Na3GaB4O9 (P21/m) by r²SCAN -> nearest neighbours (B–O) 1.37 Å, nearest neighbours (Ga–O) 1.83 Å, nearest neighbours (Na–O) 2.19 Å
ordered MnS₀.₅Se₀.₅ (I4₁/amd, tetragonal) by r²SCAN (remark: not the ground state) -> density 4.788 g/cm³, mean distance to the nearest neighbour 2.605 Å, lattice constant a 5.357 Å, lattice constant c 10.68 Å, mean distance from the Mn site to its 6 nearest neighbours 2.677 Å
Mg₈Ca (I4/mmm, tetragonal) by r²SCAN -> interband ε2 (3 eV) 3.2, interband ε2 (5 eV) 0.91
ordered Mg₀.₂₅Cd₀.₇₅Se (P4̄3m, cubic), (110) surface, terminated by MgCdSe₂ over Cd₂Se₂ and, on the other side, terminated by Cd₂Se₂ over MgCdSe₂ by r²SCAN+rVV10 -> mean surface energy 0.52 J/m², mean tensile surface stress averaged over directions 0.2 N/m
SiGe (P63mc), V substituting for Si (site 1 of 3), 1 in 18 by LDA (remark: doubtful: the moment doesn't fit the electron count, so bands are partly filled on this k-mesh) -> net spin moment of the cell 1.459 μB, largest spin moment on one atom 1.413 μB
Al₄CuPt₃Ca₂ (P4̄m2, tetragonal), neutral V_Al (site 1 of 3), 30-atom cell, chemical potentials of the pure elements by MACE-MPA-0 (machine-learned potential) -> formation energy 2.1 eV
Ga₄SiO₈ (C2/m, monoclinic), under biaxial strain of +3% in the (001) plane by PBEsol -> lowest optical phonon at the zone centre (negative if imaginary) 101.3 cm⁻¹, mean electronic relative permittivity 3.886, long-wavelength refractive index (mean over directions) 1.971
SnAg₂Sr₂ (P4/mbm, tetragonal) by r²SCAN -> field gradient Vzz (Sn) 3.30 ×10²¹ V/m², field gradient's asymmetry (Sn) 0.00
Ta₅N₆ (P6₃/mcm, hexagonal) by r²SCAN -> rms displacement along one axis at 298 K (Ta) 0.050 Å, rms displacement along one axis at 298 K (N) 0.058 Å
stibivanite (VSb₂O₅) (C2/c, monoclinic) by r²SCAN+U shifted to the HSE06 gap -> onset of direct absorption at 1 per μm 3.69 eV, theoretical onset above band gap 0.13 eV, onset of direct absorption at 10 per μm 4.72 eV, direct absorption at 589 nm 0.00 per μm, efficiency of an ideal solar cell 0.5 μm thick by direct absorption 0.6 %
Pb₃SSe₂ (C2/c, monoclinic) by CAM-B3LYP -> volume 29 Å³ per atom
TaLuRa₂O₆ (Fm3̄m, cubic) by r²SCAN -> energy above hull 0.0 meV/atom, cohesive energy 6.64 eV/atom, density 9.88 g/cm³, formation energy with spin-orbit coupling -3.410 eV/atom
Ni₂Fe₇ (P3̄m1, trigonal) by PBEsol -> density of states within about 0.4 eV of the Fermi level 1.106 states/eV per atom, spin polarisation near the Fermi level -44.38 %, largest spin moment on one atom 2.673 μB
InAs₀.₈₁₂₅Sb₀.₁₈₇₅/InAs heterojunction (substrate: AlP₀.₁₂₅Sb₀.₈₇₅(001)) by HSE06 + SOC -> electron barrier from the first layer into the second -0.051 eV, hole barrier from the first layer into the second 0.243 eV, theoretical first layer's gap 0.113 eV, theoretical second layer's gap 0.304 eV
BeCdS₂ (Pna2₁, orthorhombic) by GW (G0W0 from HSE06) -> theoretical band gap 4.3 eV
CaZnPb (P63/mmc) by r²SCAN -> unscreened plasma energy of free electrons 1.71 eV, least unscreened plasma energy over polarisations 0.80 eV, lowest plasmon 12.01 eV, sunlight absorbed by an opaque piece 41 %, daylight through a 10 nm film 17 %, width of hyperbolic range 0.00 eV
In₂Zn₃Te₆ (C2, monoclinic) by r²SCAN+rVV10 -> density 5.70 g/cm³, energy above competing phases 10 meV/atom, cohesive energy 2.79 eV/atom
HgNa₂I₄ (Fd3̄m, cubic) by r²SCAN+rVV10 -> field gradient's asymmetry (I) 0.00, quadrupole coupling size (I) 778 MHz, highest NQR line (I) 233 MHz
ordered W₀.₅Mo₀.₅Te₂ (Cmm2, orthorhombic), mobile electrons by HSE06 + SOC -> Seebeck coefficient at 900 K (doping 1e+18 per cm³) -660 μV/K, Seebeck coefficient at 900 K (doping 1e+19 per cm³) -525 μV/K, Seebeck coefficient at 900 K (doping 1e+20 per cm³) -331 μV/K, Seebeck coefficient at 900 K (doping 1e+21 per cm³) -156 μV/K
loellingite iron diarsenide, V_As by r²SCAN with HSE06 band edges (remark: further charges may be stable) -> transition level above valence band (+2/+1) 0.51 eV, transition level below conduction band (+2/+1) 0.80 eV, transition level above valence band (+1/-1) 0.91 eV, transition level below conduction band (+1/-1) 0.40 eV
WO2F2 (Cmcm) by r²SCAN and r²SCAN+rVV10 -> highest polar longitudinal frequency 1005 cm-1
TiBiO4 (Cmcm) by MGGAC -> density of states within about 0.4 eV of the Fermi level 0.590 states/eV per atom
FeSrSi₂O₆ (C222₁, orthorhombic) by r²SCAN+U -> density 3.50 g/cm³, energy above competing phases 24 meV/atom
Cu₃La₂Ca (P4/mmm, tetragonal) by r²SCAN -> nearest neighbours (La–Cu) 3.09 Å, nearest neighbours (Ca–Cu) 3.15 Å
Fm-3m ZrO2(111) on P63/mmc WS2(0001) by r²SCAN+rVV10 -> work of separation 0.359 J/m², shortest distance across 3.06 Å, interface dipole 0.0736 eV
V₂NbScP₂ (I4mm, tetragonal) by PET-OMAD-S (machine-learned potential) -> lowest optical phonon at the zone centre (negative if imaginary) 154.8 cm⁻¹
Pr₄O₈PCl (Pmn2₁, orthorhombic) by r²SCAN -> elastic constant (C11) 144 GPa, elastic constant (C12) 76.7 GPa, elastic constant (C13) 80.4 GPa, elastic constant (C22) 116 GPa, elastic constant (C23) 62.0 GPa, elastic constant (C33) 187 GPa
Cu₃Ca₂As₄ (Ibam, orthorhombic) by r²SCAN -> mean interband ε2 from 800 to 2500 nm 12
Zn₂Ge₃O₈ (C2/m, monoclinic), (100) surface, terminated by Zn over 4 O by r²SCAN -> surface energy 0.6 J/m²
HoAuSn (F-43m), at 300 K by r²SCAN -> cubic forces at classical thermal displacements percent of harmonic 16, four phonon percent of heat carrying phonons scattering 7, tunnelling percent of conductivity 1
GaScSrBaO₅ (C2, monoclinic) by r²SCAN -> magnetic moment 0.0 μB per atom
aluminum monoselenide (AlSe) (P6̄m2, hexagonal), at 300 kelvin by r²SCAN+rVV10 -> median free path (heat carriers) 100 nm, median speed (heat carriers) 2.4 km/s, median lifetime (heat carriers) 38 ps